DFT results

r2SCAN meta-GGA run on PdP2 in C2/c finished: cell volume = 201.9 Å³, number of atoms in the cell = 12, volume per atom = 16.83 Å³
SevenNet-0+D3(BJ) (machine-learned potential) run on wurtzite InP in P6_3mc, hexagonal finished: cell volume (4 atoms) = 101.8 Å³, volume per atom = 25.44 Å³